We ran r²SCAN on ScCuSi (space group P-62m) and found that its mean on site force constant (Sc) is 146 N/m, its mean on site force constant (Cu) is 87 N/m and its mean on site force constant (Si) is 158 N/m.

When Ga2 S3 (space group I41md) is calculated with r²SCAN+rVV10, the mean on site force constant (Ga) is 192 N/m and the mean on site force constant (S) is 155 N/m.

We ran r²SCAN on CuBS2 (space group I-42d) and found that its mean on site force constant (Cu) is 88 N/m, its mean on site force constant (B) is 214 N/m and its mean on site force constant (S) is 234 N/m.

When Ba2 Nb1 O6 V1 (space group I4/mmm) is calculated with r²SCAN+U, the mean on site force constant (Ba) is 119 N/m, the mean on site force constant (Nb) is 433 N/m, the mean on site force constant (V) is 263 N/m and the mean on site force constant (O) is 170 N/m.

When F10 Rb1 Y3 (space group Fm-3m) is calculated with r²SCAN, the mean on site force constant (Rb) is 44 N/m, the mean on site force constant (Y) is 270 N/m and the mean on site force constant (F) is 102 N/m.

When As1 Ba1 O6 Pt1 (space group P312) is calculated with r²SCAN, the mean on site force constant (Ba) is 77 N/m, the mean on site force constant (Pt) is 684 N/m, the mean on site force constant (As) is 423 N/m and the mean on site force constant (O) is 225 N/m.

When Rh2 Si2 Y1 (space group I4/mmm) is calculated with r²SCAN, the mean on site force constant (Y) is 103 N/m, the mean on site force constant (Rh) is 233 N/m and the mean on site force constant (Si) is 189 N/m.

We ran r²SCAN on Sr(BF4)3 (space group P63/m) and found that its mean on site force constant (Sr) is 90 N/m, its mean on site force constant (B) is 426 N/m and its mean on site force constant (F) is 200 N/m.

When YVO3 (space group C2/c) is calculated with r²SCAN+U, the mean on site force constant (Y) is 204 N/m, the mean on site force constant (V) is 329 N/m and the mean on site force constant (O) is 185 N/m.

We ran r²SCAN on Cs2 Mo3 O12 Se1 (space group P63) and found that its mean on site force constant (Cs) is 27 N/m, its mean on site force constant (Mo) is 739 N/m, its mean on site force constant (Se) is 530 N/m and its mean on site force constant (O) is 249 N/m.

We ran r²SCAN on Ag1 Bi4 F13 (space group I-4) and found that its mean on site force constant (Ag) is 50 N/m, its mean on site force constant (Bi) is 195 N/m and its mean on site force constant (F) is 83 N/m.

We ran r²SCAN+rVV10 on C4H4BrCsN2O3 (space group P21/c) and found that its mean on site force constant (Cs) is 34 N/m, its mean on site force constant (C) is 870 N/m, its mean on site force constant (O) is 468 N/m, its mean on site force constant (N) is 800 N/m, its mean on site force constant (H) is 227 N/m and its mean on site force constant (Br) is 33 N/m.

When B2 H1 O9 P2 Rb1 (space group P21/c) is calculated with r²SCAN, the mean on site force constant (Rb) is 23 N/m, the mean on site force constant (H) is 135 N/m, the mean on site force constant (B) is 499 N/m, the mean on site force constant (P) is 1072 N/m and the mean on site force constant (O) is 424 N/m.

When Co2 F6 Zn1 (space group P-31m) is calculated with r²SCAN+U, the mean on site force constant (Zn) is 151 N/m, the mean on site force constant (Co) is 216 N/m and the mean on site force constant (F) is 113 N/m.

We ran r²SCAN on Ba1 Be4 Li2 O6 (space group P4/ncc) and found that its mean on site force constant (Li) is 79 N/m, its mean on site force constant (Ba) is 125 N/m, its mean on site force constant (Be) is 255 N/m and its mean on site force constant (O) is 248 N/m.

We ran r²SCAN on alpha-NaSbS2 and found that its mean on site force constant (Na) is 28 N/m, its mean on site force constant (Sb) is 141 N/m and its mean on site force constant (S) is 91 N/m.